Calculated properties

TcAl2 (space group I4/mmm) | r²SCAN (remark: the magnetic order is undecided) | net moment per formula unit 0.80 μB
tetragonal SrMnNiAs₂ (space group I4̄m2, no. 119) | DFT-LDA | net moment per formula unit 2.37 μB
cubic Th₄C₃N (space group Pm3̄m, no. 221) | r²SCAN | net moment per formula unit 0.00 μB
rhombohedral LiMgAlH₆ (space group R3, no. 146) | r²SCAN | net moment per formula unit 0.00 μB
triclinic Sc₁₆Pt₇Ge₈ (space group P1, no. 1) | r²SCAN | net moment per formula unit 0.00 μB
TiCu (space group Pmma) | DFT-LDA | net moment per formula unit 0.22 μB
tetragonal HfCoNiSi₂ (space group I4̄m2, no. 119) | r²SCAN (remark: other calculations of this phase find no net moment) | net moment per formula unit 1.22 μB
hexagonal CsTl₂BrF₂ (space group P6₃/mmc, no. 194) | r2SCAN+rVV10 | net moment per formula unit 0.00 μB
orthorhombic VCr₂C₂ (space group Cmcm, no. 63) | r²SCAN | net moment per formula unit 0.00 μB
sodalite-type ZnO | r²SCAN | net moment per formula unit 0.00 μB
hexagonal Ti₄MoC₃N₂ (space group P6₃/mmc, no. 194) | r²SCAN | net moment per formula unit 0.00 μB
YPd4Au7 (space group P-1) | r²SCAN | net moment per formula unit 0.00 μB